Task: estimate the r²SCAN result for CuMnHfS$_4$ (Imma, no. 74).
Answer: C11 158 GPa, C12 48.5 GPa, C13 60.9 GPa, C22 133 GPa, C23 66.7 GPa and C33 98.3 GPa

Task: estimate the r²SCAN result for Ca$_3$(BO$_3$)As (P6$_3$/mmc, no. 194).
Answer: shear modulus 48.3 GPa, E 118 GPa, ν 0.22, volumetric mass density 3.12 g/cc, bulk modulus −V(∂P/∂V) 68.0 GPa and universal anisotropy index A^U 0.35

Task: estimate the SevenNet-l3i5 (machine-learned potential) result for the (11$\bar{2}$0) surface plane of NaScS$_2$ (R$\bar{3}$m, no. 166) (t$_{film}$ = 3.7 Å).
Answer: surface energy per unit area 0.51 J/m^2

Q: What does r²SCAN give for AgPt(PO4)2 (P-1)?
A: The P–O nearest-neighbor distance is 1.52 Å, the Pt–O nearest-neighbor distance is 1.98 Å and the Ag–O nearest-neighbor distance is 2.08 Å.

Q: What does r²SCAN give for NaSbO$_2$ (C2/c, no. 15)?
A: The phonon cut-off frequency ν$_{max}$ is 661 cm^-1, the highest LO phonon frequency at Γ is 661 cm^-1, the centroid of the phonon DOS is 271 cm^-1, the Debye temperature from the mean phonon frequency is 520 K, the width of the largest phonon bandgap is 13 cm^-1 and the zero-point energy (ZPE) is 50.5 meV/atom.

Q: What does r²SCAN give for MgAu$_5$Zn$_2$ (Fmm2, no. 42)?
A: The DOS at E$_F$ is 0.28 per eV per atom.

Task: estimate the r²SCAN result for Sn$_2$O(SO$_4$) (P$\bar{4}$2$_1$c, no. 114).
Answer: electronic contribution to the dielectric constant 3.51, ionic dielectric constant 13.2, refr. index 1.87, optical birefringence 0.010, sub-bandgap reflectance 0.093 and optical polarizability 14.7 Å³ per formula unit

Q: What does SevenNet-l3i5 (machine-learned potential) give for Sn5C4O (R-3m)?
A: The elastic stiffness coefficient c$_{11}$ is 205.7 GPa, the elastic stiffness coefficient c$_{12}$ is 117.3 GPa, the elastic stiffness coefficient c$_{13}$ is 94.78 GPa, the elastic stiffness coefficient c$_{33}$ is 243.6 GPa and the elastic stiffness coefficient c$_{44}$ is -409.3 GPa.

Task: estimate the r2SCAN+rVV10 result for glassy Ta2O5–SiO2–HfO2–Al2O3 (33.6 mol% Ta2O5, 32.2 mol% SiO2, 28 mol% HfO2, 6.3 mol% Al2O3) (remark: a learned potential made the glass).
Answer: gravimetric density 6.415 g/cc, E 90.320 GPa, average cation coordination number 5.222, mean bond distance 1.916 Å and ΔE$_{form}$ -3.136 eV atom⁻¹

Task: estimate the r²SCAN result for alpha-MgAgSb.
Answer: highest LO frequency of the IR-active modes 246 cm^-1

Task: estimate the r2SCAN with HSE06 band edges result for Ge on Sn's site in Be2SnGeP4 (I-4) (in the growth that favours it most).
Answer: defect formation energy E^f for a mid-gap Fermi level -0.02 eV

Q: What does r²SCAN give for MgRh$_2$P (Cmcm, no. 63)?
A: The R(450 nm) is 42 %, the R(550 nm) is 40 %, the R(633 nm) is 41 % and the R(650 nm) is 42 %.

Task: estimate the HSE06 result for C$_{22}$H$_{28}$N$_4$O$_6$ (P$\bar{1}$, no. 2).
Answer: theoretical band gap E$_g$ 4.49 eV

Q: What does r²SCAN give for RbTi$_2$(PO$_4$)$_3$ (R$\bar{3}$c, no. 167) (calculated at 600 K)?
A: The κ$_L$ along a is 1.5 W/m·K, the phonon thermal conductivity along b is 1.5 W/m·K and the lattice thermal conductivity along the c axis is 1.7 W/m·K.

Q: What does r²SCAN give for Sc$_4$Rh$_7$Ge$_6$ (Im$\bar{3}$m, no. 229)?
A: The dω_max/dP is 3.0 cm-1/GPa, the −d ln ω$_{max}$/d ln V is 1.82, the min. Grüneisen γ (modes ≥ 50 cm-1) is 1.2 and the bulk modulus is 165 GPa.

Task: estimate the r2SCAN+rVV10 result for Tl$_3$OCl (P6$_3$/mmc, no. 194).
Answer: bulk-to-shear modulus ratio 3.87, longitudinal acoustic velocity 2.19 km s⁻¹, shear wave velocity 0.96 km s⁻¹, average speed of sound 1.08 km s⁻¹, Debye temperature T$_D$ 110 K and minimum lattice thermal conductivity 0.26 W/m·K